{"formula": "Ta (tantalum)", "sg": "Fm-3m, cubic", "xc": "RPA@r2SCAN", "energy relative to the Cccm phase [meV per atom]": 124.7}